| Compound | Space group | Theory | Remark | Result |
|---|---|---|---|---|
| Nb3Pr3Sr2O14 | C2, monoclinic | r2SCAN meta-GGA | - | volume of the unit cell (44 atoms) 634.9 Å³ |
| InMnNO | Pmc21, orthorhombic | DFT (PBEsol) | not the ground state | cell volume V 113.6 Å³; number of atoms in the cell 8 |